Simulation summary

* Fe2Pd (space group Fd-3m), elements: metals: r²SCAN lowest antisite pair formation energy 1.03 eV
* Mn2CoSi (space group P4/nmm), elements: metals: r²SCAN lowest antisite pair formation energy 0.33 eV
* omeiite (OsAs2) (space group Pnnm), elements: metals: r²SCAN lowest antisite pair formation energy 6.16 eV
* Cu2Ga2Te3S (space group C2): r2SCAN+rVV10 lowest antisite pair formation energy 0.85 eV
* HfSi2P4 (space group R-3m), elements: metals: r²SCAN lowest antisite pair formation energy 2.11 eV
* VNiSi (space group Pnma), elements: metals: r²SCAN lowest antisite pair formation energy 1.86 eV
* Y2Po3 (space group Fddd): r²SCAN (remark: another defect is cheaper) lowest antisite pair formation energy 5.76 eV